Calculated properties

Formula & Symmetry & Functional & Result \\
\hline
YIn$_3$O$_3$ & P3m1 & r2SCAN & mass per unit volume 6.38 g/cm3; signed distance to the hull of all other phases (positive above) 33 meV per atom; energy of cohesion 4.85 eV atom⁻¹; total DOS at the Fermi energy 0.12 per eV per atom \\
Li$_2$PbF$_6$ & P321 & HSE06 & calculated minimum vertical band gap 5.499 eV \\
AlLuO$_3$ & R$\bar{3}$c & SevenNet-l3i5+D3(BJ) (machine-learned potential) & ΔH$_f$ -3.21 eV atom⁻¹ \\
BaCuGa & C2/m & r2SCAN & bulk elastic modulus 34 GPa \\
SrAuZn$_2$Ge & I4mm & r2SCAN & total DOS at the Fermi energy calculated with SOC 0.29 per eV per atom \\
Na3LiSn2O6 & C2/m & r2SCAN & effective hole mass along a direction tilted 8° from the c axis 4.8 m_e; hole effective mass along [010] 6.8 m_e; hole effective mass at 8° from the normal to the bc plane 8.8 m_e \\
CoPt$_2$ & P$\bar{6}$2m & PBEsol & magnetic moment per atom 0.93 μB per atom \\
TiAlN$_2$(001) [rock salt (100)]/VN(100) interface & - & r2SCAN+rVV10 & ideal work of separation 3.62 J/m^2; shortest interatomic distance across the interface 2.02 Å; contact potential difference V$_{CPD}$ -2.17 eV \\